Calculations on a TeSe₂(100) slab (C2/m, no. 12) (top layer Se, then Te) with r²SCAN+rVV10 yield an E_cleav of 16.8 meV Å⁻² and a direction-averaged surface stress (tensile positive) of 0.0 N/m.
Calculations on a beta-plumbous oxide(100) slab (top layer Pb, then O) with r²SCAN+rVV10 yield an E_cleav of 24.2 meV Å⁻² and a direction-averaged surface stress (tensile positive) of 0.0 N/m.
Calculations on a C₁₂H₁₂CdI₂N₆(010) slab (P1̄, no. 2) (top layer H, then C and NH₂) with r²SCAN+rVV10 yield an E_cleav of 15.7 meV Å⁻² and a direction-averaged surface stress (tensile positive) of 0.1 N/m.
Calculations on the (001) facet of hafnium tritelluride (HfTe₃) (P2₁/m, no. 11) (top layer 2 Te, then Hf) with r²SCAN+rVV10 yield an E_cleav of 24.4 meV Å⁻² and a direction-averaged surface stress (tensile positive) of -0.3 N/m.
Calculations on a Sb₂TeSe₂(0001) slab (R3̄m, no. 166) (top layer Se, then Sb) with r²SCAN+rVV10 yield an E_cleav of 20.2 meV Å⁻² and a direction-averaged surface stress (tensile positive) of 0.3 N/m.